First-principles data

PbAl2ZrO6 (R32) was studied in QSGW+BSE, where its binding energy of the lowest direct exciton equals 0.566 eV, its energy of the lowest bright exciton equals 4.435 eV and its refractive index at 589 nm with excitons equals 2.256.
AuC2N3 (Cmcm, No. 63) was studied in HSE06+BSE, where its binding energy of the lowest direct exciton equals 0.561 eV and its refractive index at 589 nm with excitons equals 2.345.
Zr3SnO8 (P-43m, No. 215) was studied in G0W0+BSE, where its binding energy of the lowest direct exciton equals 0.501 eV, its energy of the lowest bright exciton equals 5.313 eV and its refractive index at 589 nm with excitons equals 2.347.
ordered RbAl0.5Ga0.5S2 (C2, No. 5) was studied in HSE06+BSE, where its binding energy of the lowest direct exciton equals 0.905 eV and its refractive index at 589 nm with excitons equals 2.059.
Within G0W0+BSE, CaBi2HfO6 (R3, No. 146) (-3.6% biaxial strain in (0001), no Poisson relaxation) is found to have a binding energy of the lowest direct exciton of 0.368 eV, an energy of the lowest bright exciton of 4.068 eV and a refractive index at 589 nm with excitons of 2.508.
sodium fluoride (NaF) (P63/mmc, No. 194) was studied in HSE06+BSE, where its binding energy of the lowest direct exciton equals 2.125 eV, its energy of the lowest bright exciton equals 5.542 eV and its refractive index at 589 nm with excitons equals 1.378. As measured, NaF (Fm-3m) has an exciton binding energy of 0.8 eV and a refractive index of 1.34.
Within HSE06+BSE, magnesium monoxide (MgO) (R3m, No. 160) (keeping the ZnO lattice) is found to have a binding energy of the lowest direct exciton of 0.523 eV, an energy of the lowest bright exciton of 4.758 eV and a refractive index at 589 nm with excitons of 1.796. In experiments on unstrained MgO (Fm-3m), the exciton binding energy is 89 meV and the refractive index is 1.71 (at 2000 nm).
rock salt beryllium monoxide was studied in G0W0+BSE, where its binding energy of the lowest direct exciton equals 0.635 eV, its energy of the lowest bright exciton equals 11.11 eV and its refractive index at 589 nm with excitons equals 1.916. As measured, BeO (hexagonal, P63mc) has a refractive index of 1.719 (293 K). As measured, BeO (wurtzite, P63mc) has an exciton binding energy of 175 meV, or 0.175 eV.
β-Mg2P2O7 (C2/m) was studied in HSE06+BSE, where its binding energy of the lowest direct exciton equals 1.076 eV, its energy of the lowest bright exciton equals 6.676 eV and its refractive index at 589 nm with excitons equals 1.685. Experiment gives Mg2P2O7 (monoclinic, P21/c) a refractive index of 1.604 (at 589 nm).
Be3N2 (P63/mmc) (+3% biaxial strain in the (0001) plane) was studied in HSE06+BSE, where its binding energy of the lowest direct exciton equals 0.324 eV, its energy of the lowest bright exciton equals 5.542 eV and its refractive index at 589 nm with excitons equals 2.239.
Within HSE06+BSE, lithium aluminium oxide (LiAlO2) (I-42d, No. 122) (I-42d-type ordering) (remark: doubtful: the result may have an error that comes from the set-up or the analysis) is found to have a binding energy of the lowest direct exciton of 0.859 eV.
AsB3O6 (C2, No. 5) was studied in HSE06+BSE, where its binding energy of the lowest direct exciton equals 1.014 eV, its energy of the lowest bright exciton equals 5.501 eV and its refractive index at 589 nm with excitons equals 1.897.